Computed values

| Compound | Symmetry | Functional | Result |
|---|---|---|---|
| zinc-blende CdS | F-43m | MS2 | cell volume (8 atoms) 202.2 Å³ |
| Al7As3N2P2 | R3m | GFN1-xTB (tight binding) | cell volume (hexagonal axes, Z = 3) 795.1 Å³ |
| CrLa2O6V | C2/m | r²SCAN+U | cell volume 239.2 Å³; number of atoms in the cell 20 |
| PbSnTe2 | P4/mmm | GGA-PBEsol | cell volume (Z = 1) 129.2 Å³ |
| zinc-blende BP | F-43m | r²SCAN | cell volume 93.37 Å³; number of formula units Z 4 |
| Pb2SeTe | Pmn21 | rev-vdW-DF2 | cell volume 257.1 Å³; number of atoms in the cell 8 |
| GeNiRuV | I-4m2 | r²SCAN | cell volume (Z = 2) 101.7 Å³ |
| C2Y | P6/mmm | rSCAN | cell volume (3 atoms) 32.35 Å³ |
| AlGaNi2 | Fm-3m | DFT-LDA | cell volume 183.4 Å³; number of formula units Z 4; volume per atom 11.46 Å³ |
| La2Ga3C | Imm2 | r²SCAN | cell volume (12 atoms) 247.7 Å³ |
| DyLiPd4 | F-43m | PET-OMat-S (machine-learned potential) | cell volume 429.0 Å³; number of formula units Z 4; volume per atom 17.87 Å³ |
| CoFeRh6 | P4/mmm | r²SCAN | cell volume 107.1 Å³; number of formula units Z 1; volume per atom 13.39 Å³ |